LuAgSi [No. 189]; MACE-MPA-0 (machine-learned potential); unit-cell volume (9 atoms): 172.6 Å³; volume per atom: 19.17 Å³
Hf6FeTeS [No. 174]; PET-OMat-S (machine-learned potential); cell volume V: 173.3 Å³; number of atoms in the cell: 9
ZrMoN2 [P-6]; r2SCAN; unit cell volume (12 atoms): 140.7 Å³; volume per atom: 11.72 Å³
Ag4TiSiTe6 [No. 8]; SevenNet-0 (machine-learned potential); conventional cell volume: 766.8 Å³; number of atoms in the cell: 24
LaYO3 [P-6m2]; TM; unit-cell volume (Z = 1): 103.2 Å³
TiGe3O8 [Immm]; rigid-ion Morse (force field); cell volume V: 231.9 Å³; number of atoms in the cell: 24; volume per atom: 9.662 Å³
Hf3Pt3In2Sb [Imm2]; r2SCAN; unit cell volume (18 atoms): 385.7 Å³
CoNi2Sn8 [No. 2]; LDA; unit cell volume: 228.1 Å³; number of formula units Z: 1; volume per atom: 20.74 Å³
CuMn7Si16O40 [No. 1]; r2SCAN+U; cell volume V: 623.4 Å³; number of formula units Z: 1; volume per atom: 9.740 Å³
GeSiO4 [No. 109]; r2SCAN; volume of the unit cell: 205.0 Å³; number of atoms in the cell: 24; volume per atom: 8.540 Å³
Mg2TaN3 [No. 14]; PBEsol; unit cell volume: 248.2 Å³; number of formula units Z: 4
beta-NaFeO2-type LiGaS2; BLYP; volume of the conventional unit cell: 343.7 Å³; number of formula units Z: 4; volume per atom: 21.48 Å³
GaAl2As3 [No. 156]; PET-OMAD-S+D3(BJ) (machine-learned potential); unit-cell volume: 133.0 Å³; number of formula units Z: 1; volume per atom: 22.17 Å³
Ga2Al2PAs3 [No. 8]; GFN1-xTB (tight binding); unit-cell volume (16 atoms): 360.1 Å³
Mg2CdZnO4 [P-4m2]; BLYP; cell volume V: 109.2 Å³; number of formula units Z: 1; volume per atom: 13.65 Å³
half-Heusler GdPdBi; r2SCAN+D3; cell volume (12 atoms): 298.9 Å³